Computed values

Calculations on tantalum(110) deposited on calcium zirconate (001) (orthorhombic perovskite structure) with r2SCAN+rVV10 (remark: this method failed a lab check: a work of adhesion's change between two substrates) yield a work of separation of 2.25 J/m², a work of adhesion (at most twice the metal's surface energy) of 2.25 J/m² and a contact angle of 102 degrees.